First-principles data

HgCd3GeTe6 (space group Cc), temperature: 300; DFT (PBEsol); κ_L in the highest-conductivity direction (BTE, PBEsol, 300 K): 0.36 W m⁻¹ K⁻¹; average lattice thermal conductivity of the isotopically pure crystal at 300 K (BTE, PBEsol): 0.34 W m⁻¹ K⁻¹; τ_4ph⁻¹/τ_tot⁻¹ of heat-carrying modes (300 K, BTE, PBEsol): 19.9 %; MFP above which phonons contribute half of κ_L at 300 K from the Boltzmann transport equation with PBEsol: 25.7 nm; PBEsol lattice thermal conductivity κ_a at T = 300 K from the Peierls–Boltzmann equation: 0.36 W m⁻¹ K⁻¹; PBEsol phonon thermal conductivity in the b direction at 300 K from Boltzmann transport theory: 0.34 W m⁻¹ K⁻¹